{"compound": "orthorhombic As2Cs2Pd", "space_group": "Cmcm, no. 63", "method": "Slack's formula on r2SCAN+rVV10's elastic constants", "Slack-model lattice thermal conductivity κ_L at 300 K [W/m·K]": 0.7}
{"compound": "trigonal PdPt2S6", "space_group": "P3m1, no. 156", "method": "Slack's formula on r2SCAN+rVV10's elastic constants", "Slack-model lattice thermal conductivity κ_L at 300 K [W/m·K]": 2.8}
{"compound": "tetragonal HgLi2S2", "space_group": "I4/mmm, no. 139", "method": "Slack's formula on PBEsol's elastic constants", "Slack-model lattice thermal conductivity κ_L at 300 K [W/m·K]": 0.1}